{"compound": "K2Pb(SO4)2 (potassium lead sulfate)", "space_group": "R-3m, #166", "method": "r²SCAN shifted to the HSE06 gap", "index of refraction at 589 nm for light polarized perpendicular to the c-axis": 1.74, "c-axis refractive index at 589 nm": 1.73, "lab value": "refractive index = 1.712 (palmierite, at 589 nm, in the basal plane), refractive index = 1.68 (palmierite, at 589 nm, along c)"}
{"compound": "CrAg2GdO4", "space_group": "P-3m1, #164", "method": "r²SCAN+U", "m*_DOS (electrons) [mₑ]": 2.2, "300 K effective density of conduction-band states NC [cm^-3]": 8e+19, "energy offset of the next same-spin conduction band [eV]": 0.99, "energy separation to the opposite-spin conduction band minimum [eV]": 0.41, "hole effective mass [mₑ]": 1.4, "hole DOS mass mdh [mₑ]": 3.1}
{"compound": "AlCoIrSc", "space_group": "F-43m, #216", "method": "MN12-SX", "remark": "doubtful", "computed min. direct gap [eV]": 0.347}
{"compound": "SrZrSe3", "space_group": "Pnma", "method": "r²SCAN + spin-orbit coupling", "remark": "The undoped crystal's own electrons and holes change the coefficient by 10 μV/K or more up to 10¹⁸ per cm³ at 600 K and up to 10¹⁹ at 900 K, and the second set's often at heavier doping and lower temperature too. Those values hang on the gap, and on giving electrons and holes the same relaxation time. r2SCAN usually makes a gap too narrow. HSE06 gives these bands a gap of 0.69 eV", "intrinsic a-axis conductivity normalised by the relaxation time τ at 300 K [×10¹⁸ per Ω m s]": 0.0011, "intrinsic a-axis conductivity normalised by the relaxation time τ at 600 K [×10¹⁸ per Ω m s]": 0.11, "intrinsic a-axis conductivity normalised by the relaxation time τ at 900 K [×10¹⁸ per Ω m s]": 0.63, "intrinsic b-axis conductivity per unit relaxation time (σb/τ) at T = 300 K [×10¹⁸ per Ω m s]": 0.0014, "intrinsic b-axis conductivity per unit relaxation time (σb/τ) at T = 600 K [×10¹⁸ per Ω m s]": 0.14, "intrinsic b-axis conductivity per unit relaxation time (σb/τ) at T = 900 K [×10¹⁸ per Ω m s]": 0.88}
{"compound": "Ga7Pd2Mg3", "space_group": "C2/c, #15", "method": "r2SCAN", "plasma frequency ωp [eV]": 3.70, "root-mean-square Fermi velocity [×10⁵ m/s]": 5.94, "ρ0 × λ [×10⁻¹⁶ Ω m²]": 23.3, "lowest plasma frequency ωp [eV]": 2.93, "ħω_p (max) [eV]": 4.06, "electrical resistivity times electron mean free path (ρ·λ) for transport along the best axis [×10⁻¹⁶ Ω m²]": 20.1}
{"compound": "CoIr", "space_group": "P-6m2, #187", "method": "PBEsol+SOC", "net magnetic moment μ [μ_B/atom]": 0.93}
{"compound": "KZn2BO3Br2", "space_group": "R32", "method": "r²SCAN+D3(BJ)", "remark": "doubtful: it includes the strain energy of another functional's geometry", "enthalpy of formation [eV/atom]": -1.98}
{"compound": "NiAs (nickel arsenide)", "space_group": "P-6m2, #187", "method": "r2SCAN", "interband contribution to ε2 at 0.5 eV": 139, "interband contribution to ε2 at 0.75 eV": 68, "interband contribution to ε2 at 1 eV": 35, "interband contribution to ε2 at 1.25 eV": 25, "interband contribution to ε2 at 1.5 eV": 17, "interband contribution to ε2 at 2 eV": 13}